When orthorhombic Ta2NbAsN2 in Amm2, #38 is calculated with PBEsol+DMFT, the electronic heat capacity coefficient is 0.768 mJ/(mol K²).
We ran PBEsol+DMFT on orthorhombic V2Ni3Pd in Pmm2, #25 and found that its electronic heat capacity coefficient is 18.522 mJ/(mol K²).
When a (10-11)-oriented film of Ti3In2 (roughly 8 Å in thickness, a {411} face of the cubic parent, outermost indium substituted with cadmium) is calculated with PBEsol+DMFT, the electronic heat capacity coefficient is 34.855 mJ/(mol K²).
When Ti2Sb2TeSe in Imm2 (at 0.5 GPa) is calculated with PBEsol+DMFT, the electronic heat capacity coefficient is 2.424 mJ/(mol K²).